{"compound": "GaMoNbTi", "space_group": "P4mm", "method": "r2SCAN+rVV10", "volume of the conventional unit cell (Z = 1) [Å³]": 64.47, "volume per atom [Å³]": 16.12}
{"compound": "As2FeTi3", "space_group": "P-4m2", "method": "r²SCAN", "volume of the unit cell [Å³]": 90.60, "number of formula units Z": 1}
{"compound": "ZrWCoSi2", "space_group": "I-4m2", "method": "r2SCAN+rVV10", "volume of the unit cell (Z = 2) [Å³]": 151.3, "volume per atom [Å³]": 15.13}
{"compound": "GeSi3", "space_group": "R3m", "method": "Tersoff (force field)", "cell volume (hexagonal axes, 12 atoms) [Å³]": 247.7, "volume per atom [Å³]": 20.64}
{"compound": "cubic antiperovskite Ca3GeO", "method": "HSE12s", "unit-cell volume (Z = 1) [Å³]": 105.2}
{"compound": "Pd3Sr2", "space_group": "Immm", "method": "BEEF-vdW", "cell volume [Å³]": 246.3, "number of atoms in the cell": 10}
{"compound": "Ba3Zr2S7", "space_group": "P42/mnm", "method": "optB86b-vdW", "unit cell volume [Å³]": 1268, "number of formula units Z": 4, "volume per atom [Å³]": 26.42}
{"compound": "TiGe23N32", "space_group": "R-3m", "method": "r2SCANh", "unit cell volume (hexagonal axes) [Å³]": 1653, "number of atoms in the cell": 168, "volume per atom [Å³]": 9.840}
{"compound": "TaNbO5", "space_group": "I4mm", "method": "LDA", "volume of the unit cell [Å³]": 258.8, "number of formula units Z": 2}
{"compound": "HfN2Y", "space_group": "R-3m", "method": "r²SCAN", "unit cell volume (hexagonal axes, Z = 6) [Å³]": 310.1}
{"compound": "MnSnSr", "space_group": "P4/nmm", "method": "PET-OMat-S (machine-learned potential)", "remark": "not the ground state", "unit-cell volume [Å³]": 170.7, "number of formula units Z": 2}
{"compound": "HfVO4", "space_group": "Pmc21", "method": "PBEsol", "cell volume [Å³]": 208.2, "number of atoms in the cell": 12}
{"compound": "BeGeP4SnZn", "space_group": "Ama2", "method": "PET-MAD-S 1.6 (machine-learned potential)", "unit cell volume [Å³]": 641.9, "number of atoms in the cell": 32}
{"compound": "Ge2HfO8Si", "space_group": "Cmmm", "method": "PBEsol", "volume of the unit cell [Å³]": 234.0, "number of atoms in the cell": 24, "volume per atom [Å³]": 9.748}
{"compound": "Si5TiW3", "space_group": "Cm", "method": "PBEsol", "unit cell volume (18 atoms) [Å³]": 253.8, "volume per atom [Å³]": 14.10}
{"compound": "fluorite-type SnO2", "space_group": "Fm-3m", "method": "LDA", "unit cell volume (Z = 4) [Å³]": 126.8}
{"compound": "CsSbSe2Te2", "space_group": "P-1", "method": "r2SCAN+rVV10", "unit cell volume [Å³]": 442.1, "number of formula units Z": 2, "volume per atom [Å³]": 36.84}
{"compound": "Fe6AlTi4O16(AsO4)", "space_group": "C2", "method": "r2SCAN+U", "unit cell volume [Å³]": 799.4, "number of atoms in the cell": 64, "volume per atom [Å³]": 12.49}
{"compound": "BaO3Pd", "space_group": "C2/m", "method": "r2SCAN+rVV10", "volume of the unit cell (20 atoms) [Å³]": 293.0, "volume per atom [Å³]": 14.65}
{"compound": "AsGa", "method": "rSCAN", "unit cell volume [Å³]": 181.7, "number of formula units Z": 4}
{"compound": "BaSnI", "space_group": "R-3m", "method": "r2SCAN+rVV10", "unit cell volume (hexagonal axes, 18 atoms) [Å³]": 760.9, "volume per atom [Å³]": 42.27}
{"compound": "CN2Nb2W", "space_group": "C2", "method": "PBEsol", "cell volume [Å³]": 126.7, "number of atoms in the cell": 12}
{"compound": "SiGe3", "space_group": "P-4m2", "method": "PBEsol", "volume of the conventional unit cell (4 atoms) [Å³]": 88.74, "volume per atom [Å³]": 22.19}
{"compound": "PtTe4Y5", "space_group": "I4/mmm", "method": "r2SCAN+D3(BJ)", "volume of the conventional unit cell [Å³]": 558.1, "number of formula units Z": 2}